Calculated properties

stannite Cu2CdSiTe4 [I-42m, No. 121], temperature: 300 / DFT (PBEsol) / lattice thermal conductivity in its best direction at 300 K by the Boltzmann equation in PBEsol: 5.65 W/(m K) / mean lattice thermal conductivity with one isotope of each element at 300 K by the Boltzmann equation in PBEsol: 5.37 W/(m K) / share of the heat-carrying phonons' scattering that is by four-phonon collisions at 300 K by the Boltzmann equation in PBEsol: 18.6 % / free path beyond which half of the heat is carried at 300 K by the Boltzmann equation in PBEsol: 122.0 nm / lattice thermal conductivity along a at 300 K by the Boltzmann equation in PBEsol: 5.65 W/(m K) / lattice thermal conductivity along b at 300 K by the Boltzmann equation in PBEsol: 5.65 W/(m K)